Y3ScO6 [No. 148], zirconium at the scandium position, 3b site (0, 0, 0.5) by DFT-HSE06 -> zero-phonon transition energy for hole capture by the q = 0 defect 5.33 eV, relaxation energy for hole capture in charge state 0 1.39 eV, avg. phonon energy (h⁺ capture at q = 0) 54 meV, lower-bound estimate of the Huang–Rhys parameter S for hole trapping in charge state 0 25.8, classical hole capture barrier from the configuration coordinate diagram (initial charge 0) 2.77 eV, free-to-bound emission peak (radiative hole capture, initial q = 0) 3.93 eV
Zn2Ge2As3P [C2], electrons by r2SCAN with spin–orbit coupling (remark: The undoped crystal's own electrons and holes change the coefficient by 10 μV/K or more up to 10¹⁸ per cm³ at 900 K, and the second set's often at heavier doping and lower temperature too. Those values hang on the gap, and on giving electrons and holes the same relaxation time. r2SCAN usually makes a gap too narrow. HSE06 gives these bands a gap of 1.30 eV) -> Seebeck coefficient (1e+18 cm⁻³ doping, 600 K) -470 μV/K, Seebeck coefficient (1e+19 cm⁻³ doping, 600 K) -301 μV/K, Seebeck coefficient (1e+20 cm⁻³ doping, 600 K) -169 μV/K, Seebeck coefficient (1e+21 cm⁻³ doping, 600 K) -76 μV/K
Pb3Se2S [No. 71] by DFT-HSE06 -> theoretical band gap 0.73 eV
Ba6Re2ON6 [R-3], at 300 K by DFT-r2SCAN -> phonon frequency below which 50% of the heat is carried 35 cm-1, phonon frequency below which 90% of the heat is carried 82 cm-1
Li14MnCuO9 [P3], +3% biaxial strain in the (0001) plane by DFT-PBEsol -> net magnetic moment μ 0.16 μ_B/atom
hexagonal YFeO3 [No. 194] by GW (G₀W₀@r2SCAN) -> theoretical Eg^dir 2.35 eV, theoretical band gap in the presence of spin-orbit coupling 2.30 eV, quasiparticle residue at the top of the valence band 0.69, quasiparticle residue at the bottom of the conduction band 0.64; vs lab value: YFeO3 (Pnma): band gap = 2.6 eV (n-type)
ordered CdS0.25Se0.5Te0.25 [No. 156] by DFT-PBEsol -> cell volume per atom 28.7 A^3/atom
C20H13BrO2S [No. 2] by r2SCAN+rVV10 shifted to the HSE06 gap -> long-wavelength index of refraction 1.92, clamped-ion dielectric permittivity ε(∞) 3.68, refractive index at 589 nm 2.01, Δn(λ → ∞) 0.476, birefringence value (Δn) at λ = 589 nm 0.608, Abbe number (νd) 11
Sr2SI2 [No. 166] by r2SCAN+D3(BJ) -> wavenumber of the lowest-lying optical phonon at the Brillouin zone centre (negative if imaginary) 46.92 cm-1
NbAs2 [No. 12], chromium at the niobium position, 6.25% Cr-doped by DFT-PBEsol (remark: doubtful) -> total spin magnetic moment of the cell 0.238 μB, maximum site-projected spin moment 0.162 μB
βII-Li2FeSiO4 by DFT-HSE06 -> theoretical Eg^dir 3.66 eV
Au5Zn2 [No. 72] by DFT-r2SCAN -> Au 5d orbital occupancy per atom 9.8, DOS-weighted average of E − EF over occupied Au 5d states -4.65 eV, Zn 3d orbital occupancy per atom 10, DOS-weighted average of E − EF over occupied Zn 3d states -7.74 eV
Ba3SnP3 [No. 14], tin vacancy, at the allowed chemical potentials that minimize its formation energy by r2SCAN+rVV10 with HSE06 band edges (remark: further charges may be stable) -> formation energy at the VBM for charge state +2 0.53 eV, formation energy at the VBM for charge state 0 1.86 eV, formation energy at the VBM for charge state -2 3.54 eV, formation energy at the VBM for charge state -3 4.26 eV, formation energy at the VBM for charge state -4 5.14 eV
tetragonal TiAl (101) grown on orthorhombic KAuO2 (011) by r2SCAN+rVV10 -> shortest nearest-neighbor distance across the interface 1.67 angstrom, interfacial dipole -0.269 eV
RbYbI3 [No. 62] by r2SCAN+rVV10 -> hull distance 0.0 meV/atom, crystal binding energy relative to isolated atoms 3.24 eV/atom, density ρ 5.27 g/cm3, formation energy per atom including spin-orbit coupling -1.714 eV/atom
HgTeO3 [No. 2] by DFT-HSE06 -> theoretical band gap 3.56 eV
Pb3SnSe2Te2 [No. 8], (010) facet, thickness t = 4.4 Å by DFT-r2SCAN -> conduction band minimum below the vacuum level 3.35 eV
WTaRh6 [No. 187] by DFT-PBEsol -> DOS within ~0.2 eV of EF 0.625 states/eV per atom, Hill shear modulus 157.4 GPa, Hill-averaged Young's modulus 403.4 GPa, elastic constant C11 525.0 GPa, elastic constant C12 197.5 GPa, elastic constant C13 184.7 GPa
Rb2ZnPd2O6 [No. 12] by DFT-r2SCAN -> mh* (3° from a*) 3.2 m_0, hole eff. mass (b direction) 3.7 m_0, hole mass 3° off the c-axis 15 m_0
θ-Al2O3, complex formed by an aluminum vacancy and silicon at the aluminum position by DFT-HSE06 (remark: the host may rearrange around Si_Al–v_Al(0)) -> complex binding energy for neutral pair from neutral constituents (positive means attraction) 5.46 eV
wurtzite AgBr, (11-20) facet by DFT-r2SCAN -> surface energy per unit area 0.10 J m⁻²
AuSO4 [No. 61] by r2SCAN+rVV10 -> density of states effective mass of holes 18 m_0, NV (300 K) 2e+21 cm⁻³, energy offset between the first and second valence bands 0.00 eV
Ca4GdO(BO3)3 [No. 8] by PBE+D3 -> shear modulus (isotropic average) 41.8 GPa, E (polycrystalline average) 110 GPa, effective isotropic Poisson ratio 0.321, elastic constant C11 166 GPa, elastic constant C12 66.1 GPa, elastic constant C13 80.9 GPa
C6H20CoN2O12 [No. 2] by r2SCAN+U+rVV10 -> elastic stiffness C11 26.6 GPa, elastic stiffness C12 18.4 GPa, elastic stiffness C13 18.5 GPa, elastic stiffness C22 75.5 GPa, elastic stiffness C23 26.5 GPa, elastic stiffness C33 45.3 GPa
amorphous Fe69B26Cr5 by DFT-r2SCAN (remark: a learned potential made the glass) -> density ρ 7.181 g/cm3, average coordination number 12.18, avg. bond length 2.444 angstrom, E_form 0.018 eV/atom
tetragonal Ba2Nb5O9 (001) grown on α-GaGeTe (0001) by r2SCAN+rVV10 (remark: this method failed a lab check: work of separation) -> ideal work of separation 0.638 J m⁻²
YScMnNiIr [Cm] by DFT-r2SCAN -> maximum local magnetic moment 3.77 μB, saturation magnetization 0.00 T, absolute spin polarisation at the Fermi level 0.00 %, energetic preference for ferromagnetism over the lowest-lying alternative ordering -54 meV per magnetic atom
Au2O(TeO3)2 [No. 32] by r2SCAN+rVV10 shifted to the HSE06 gap -> long-wavelength index of refraction 2.31, clamped-ion dielectric permittivity ε(∞) 5.32, refractive index at 589 nm 2.42, Δn(λ → ∞) 0.181, birefringence value (Δn) at λ = 589 nm 0.206, direct absorption onset at α = 1 μm⁻¹ 3.21 eV
ZnSe1−xOx (x = 0.036) [No. 186], chemically disordered alloy by DFT-r2SCAN -> mixing enthalpy 17.0 meV/atom, alloy interaction parameter 0.985 eV per shared site, density ρ 5.30 g/cm3, excess volume over the linear Vegard interpolation between end members -0.1 %
La6NiIr3 [No. 11] by DFT-r2SCAN -> density of states at the Fermi level with spin-orbit coupling 0.67 per eV per atom, cohesive energy Ec including the spin-orbit interaction 5.26 eV/atom
La2RuZn2 [No. 12] by DFT-r2SCAN -> width of the photon-energy range with hyperbolic dispersion 0.00 eV, mean imaginary dielectric constant ε₂ due to interband transitions at wavelengths of 800 to 2500 nm 40
TaO(PO4) [Pnma] by DFT-r2SCAN -> energy offset between the first and second valence bands 0.00 eV